Calculated properties

InOBr/BiITe bilayer | r2SCAN+rVV10 with HSE06 band edges | E_c(InOBr) - E_c(BiITe): 0.347 eV
HfNI/PtSTe bilayer | r2SCAN+rVV10 with HSE06 band edges | E_c(HfNI) - E_c(PtSTe): -0.167 eV
W0.25Mo0.75Se2/PtSeS bilayer | r2SCAN+rVV10 with HSE06 band edges | E_c(W0.25Mo0.75Se2) - E_c(PtSeS): 0.754 eV